Computed values

r²SCAN gives La$_{8}$CoGa$_{2}$ [C2/m] a DOS(E$_{F}$) of 0.80 per eV per atom.
LAK predicts that Hf$_{4}$CoSi [I422] (same cell size and shape as Ta$_{4}$CoSi) has a density of states N(E) averaged over approximately E$_{F}$ ± 0.2 eV of 0.768 states/eV per atom.
r2SCAN with HSE06's shift predicts that amorphous 56SnO$_{2}$–32ZnO–12SiO$_{2}$ (mol%) (remark: a learned potential made the glass) has a n(633 nm) of 1.985.
r2SCAN+rVV10 predicts that tetragonal pentaerythritol (C$_{5}$H$_{12}$O$_{4}$) has a bulk-to-shear modulus ratio of 2.74, a speed of longitudinal sound waves of 4.92 km s⁻¹, a transverse speed of sound of 2.44 km s⁻¹, a Debye velocity of 2.74 km s⁻¹, a T$_{D}$ of 423 K and a κ$_{L}$,min of 1.5 W m-1 K-1.